{"formula": "Ca₂Pt₃In", "sg": "R-3m, no. 166", "xc": "r²SCAN", "atomic volume [Å³/atom]": 20}
{"formula": "TlInAs₂", "sg": "Cmmm, no. 65", "xc": "r2SCAN+rVV10", "atomic volume [Å³/atom]": 31}
{"formula": "In₉Se₈", "sg": "P6₃/mmc, no. 194", "case": "non-spin-polarized", "xc": "r2SCAN+rVV10", "atomic volume [Å³/atom]": 31}
{"formula": "Li₄AuI₅", "sg": "R3m, no. 160", "xc": "r2SCAN+rVV10", "atomic volume [Å³/atom]": 32}